According to r²SCAN, SbNOF8 [P1] has a unit cell volume of 149.6 Å³ and a number of atoms in the cell of 11.
At the HSE level, PdPt3Si8 [C2/m] shows a conventional cell volume (Z = 2) of 377.5 Å³.
According to r²SCAN, Ba5Ru2O10 [P63/mmc] has a cell volume V (34 atoms) of 552.2 Å³.
According to GGA-PBEsol, K2AgAuTe2 [P-6m2] has a cell volume (Z = 1) of 184.7 Å³.